Simulation summary

When AcRuGe$_3$ (Pm$\bar{3}$n) is calculated with r2SCAN, the conventional cell volume is 815.6 Å³, the number of formula units Z is 8 and the volume per atom is 20.39 Å³.

We ran r2SCAN on Al2(B3O7)(OH) (Pnma) and found that its conventional cell volume is 700.0 Å³, its number of atoms in the cell is 56 and its volume per atom is 12.50 Å³.

When RbNaHfF$_6$ (P4/nmm) is calculated with r2SCAN, the conventional cell volume is 319.0 Å³ and the number of atoms in the cell is 18.

When monoclinic disilver carbonate is calculated with r2SCAN+rVV10, the conventional cell volume (Z = 2) is 145.0 Å³.

When Li$_6$CrF$_8$ (I4/mmm) is calculated with r2SCAN+U, the conventional cell volume is 280.2 Å³ and the number of atoms in the cell is 30.

When Sc$_2$ZrIn (Pmm2) is calculated with OFR2, the conventional cell volume (4 atoms) is 90.73 Å³.

We ran r2SCAN on cubic boron monoarsenide (F$\bar{4}$3m) and found that its conventional cell volume is 109.7 Å³ and its number of atoms in the cell is 8.

We ran r2SCAN on aluminium sulphide (Fddd) and found that its conventional cell volume is 1433 Å³ and its number of atoms in the cell is 80.

We ran PBE+D3(BJ) on Pt$_4$S$_5$Se$_3$ (Pm) and found that its conventional cell volume is 219.4 Å³ and its number of atoms in the cell is 12.

We ran AM05 on B$_4$NP$_2$As (Amm2) and found that its conventional cell volume is 170.0 Å³ and its number of atoms in the cell is 16.

When antifluorite dirhodium phosphide is calculated with SevenNet-l3i5 (machine-learned potential), the conventional cell volume is 172.1 Å³ and the number of formula units Z is 4.

When K$_2$TaNbO$_6$ (Pmm2) is calculated with PBEsol, the conventional cell volume is 127.3 Å³, the number of formula units Z is 1 and the volume per atom is 12.73 Å³.